| Crystal | Space group | System | Method | Sn isomer shift relative to CaSnO3 or SnO2 [mm/s] | Quadrupole splitting (QS) at the Sn site [mm/s] | zz component of the Sn electric-field-gradient tensor in its principal axis system [×10²¹ V/m²] | Asymmetry parameter η of the Sn EFG tensor |
|---|---|---|---|---|---|---|---|
| SnNb2Ti | P42/mmc | Mössbauer signal from 119Sn nuclei | r²SCAN | 1.42 | 0.12 | -1.32 | 0.65 |
| SnGaSr2Te5 | Cmc21 | Mössbauer signal from 119Sn nuclei | r2SCAN+rVV10 | 2.85 | 0.31 | -3.57 | 0.57 |